Computed values

[r2SCAN with HSE06's shift] amorphous Hf91Zr9 oxynitride with 35% N (remark: a learned potential made the glass): calculated E_Tauc = 3.476 eV, index of refraction (n) for 633 nm light = 2.393